Computed values

Formula	Space group	Method	Mixing energy relative to AlAs and AlSb in the F-43m structure [meV per atom]
Al2SbAs	P-4m2	LAK	45.37